Computed values

Calculations on B4 MgO with LDA yield a volume of the conventional unit cell (4 atoms) of 46.87 Å³. Calculations on Ti2Si [I4/mcm, no. 140] with GGA-PBEsol yield a volume of the unit cell (12 atoms) of 181.4 Å³. Calculations on BaCaZr2O6 [Amm2] with BLYP yield a unit cell volume of 306.2 Å³ and a number of formula units Z of 2. Calculations on AgCu2AsSe2S2 [Fmm2] with MACE-MPA-0 (machine-learned potential) yield a unit cell volume of 693.8 Å³ and a number of formula units Z of 4.